DFT results

- WMn4SiB2 [I4/mcm]: r2SCAN volume of the unit cell (Z = 4) 360.3 Å³, volume per atom 11.26 Å³
- AuZn15Sn16Sb32 [P-4]: PBEsol volume of the unit cell 1988 Å³, number of formula units Z 1
- CaIr [Pm-3m]: PBE volume of the unit cell (Z = 1) 39.68 Å³
- PdAuSn [F-43m]: SevenNet-0 (machine-learned potential) volume of the unit cell (Z = 4) 259.8 Å³
- MgAlPSe [Pmn2_1]: r2SCANh volume of the unit cell 184.8 Å³, number of formula units Z 2
- TaWB2 [Pmc2_1]: r2SCAN volume of the unit cell (8 atoms) 86.16 Å³
- EuY2S4 [I-42d]: PBE+U volume of the unit cell 611.8 Å³, number of atoms in the cell 28
- ordered Mg0.4Cd0.6S0.6Te0.4 [R3m]: r2SCAN+D3(BJ) volume of the unit cell (hexagonal axes, 30 atoms) 831.9 Å³
- FeCoNi [I4mm]: PET-OMat-S (machine-learned potential) volume of the unit cell (Z = 2) 66.72 Å³
- SbInO3 [Pna2_1]: PBEsol volume of the unit cell 274.3 Å³, number of formula units Z 4
- Zr25Pd3Ge12 [P-31m]: r2SCAN volume of the unit cell 1591 Å³, number of formula units Z 2, volume per atom 19.89 Å³
- PtCuBe2 [I4/mmm]: PBEsol volume of the unit cell (16 atoms) 167.5 Å³, volume per atom 10.47 Å³
- MgZr2C [R-3m]: r2SCAN volume of the unit cell (hexagonal axes) 226.3 Å³, number of formula units Z 3, volume per atom 18.86 Å³
- WMo2O6 [P42/mnm]: r2SCAN+U volume of the unit cell (Z = 2) 213.7 Å³
- Mg3In7 [C2/m]: r2SCAN volume of the unit cell (20 atoms) 479.6 Å³, volume per atom 23.98 Å³
- WMoP3Bi [Cm]: PBEsol volume of the unit cell 199.6 Å³, number of atoms in the cell 12
- ZrZnInAl [Pmmm]: LDA volume of the unit cell 69.52 Å³, number of atoms in the cell 4
- aluminogermanate sodalite Li4Al3Ge3O12Cl: r2SCAN volume of the unit cell (Z = 2) 633.9 Å³, volume per atom 13.78 Å³
- K2TaRuO6 [Fm-3m]: r2SCAN (remark: not the ground state) volume of the unit cell (40 atoms) 491.1 Å³
- Fe2Ni9Sn [P4/mmm]: PBEsol volume of the unit cell (12 atoms) 134.7 Å³, volume per atom 11.22 Å³
- PbBiO2Cl [Cmcm]: r2SCAN volume of the unit cell (Z = 4) 394.8 Å³
- LaAg2Si2 [I4/mmm]: r2SCAN volume of the unit cell (10 atoms) 197.7 Å³
- Hf3C2F [P-3m1]: PBEsol volume of the unit cell (6 atoms) 78.28 Å³, volume per atom 13.05 Å³
- CePt2 [Fd-3m]: HSEsol volume of the unit cell 455.5 Å³, number of formula units Z 8, volume per atom 18.98 Å³